Computed values

At the r²SCAN level, the TiSi₂/Si (001) contact, with Er segregated at the interface shows an areal energy density of the interface of 1.22 J/m2.
At the r²SCAN level, the Ta₂AlC/4H-SiC (0001̄) contact shows an areal energy density of the interface of 0.61 J/m2.
According to r²SCAN, the ZrSi/Si (001) contact, with Mo segregated at the interface has an areal energy density of the interface of 1.34 J/m2.
According to r²SCAN, the RhTe₂/ZnO (0001̄) contact has an areal energy density of the interface of 1.12 J/m2.
According to r²SCAN, the WSi₂/ZnO (101̄0) contact has an areal energy density of the interface of 1.80 J/m2.
At the r²SCAN level, the Zr₂Si/Ge (001) contact shows an areal energy density of the interface of 0.374 J/m2.
At the r²SCAN level, the HfRu/AlP (001) contact shows an areal energy density of the interface of 1.21 J/m2.
At the r²SCAN level, the Lu₃Si₅/Si (111) contact shows an areal energy density of the interface of 0.314 J/m2.
According to r²SCAN, the TiCr₂/Ge (111) contact has an areal energy density of the interface of 0.17 J/m2.
According to r²SCAN, the C₄₉-TiSi₂/BAs (001) contact has an areal energy density of the interface of 0.595 J/m2.
According to r²SCAN, the AuZn/O-terminated diamond (111) contact has an areal energy density of the interface of -2.47 J/m2.
At the r²SCAN level, ScGa on diamond(001) shows an areal energy density of the interface of 3.33 J/m2.
At the r²SCAN level, the YIr₂/AlGaN₂ (0001̄) contact shows an areal energy density of the interface of 1.30 J/m2.
According to r²SCAN, Pt3Pb on SiGe(110) has an areal energy density of the interface of -2.64 J/m2.
At the r²SCAN level, the Cu₂As/ZnO (0001̄) contact shows an areal energy density of the interface of 0.87 J/m2.
At the r²SCAN level, ErS on InAs(110) shows an areal energy density of the interface of 0.38 J/m2.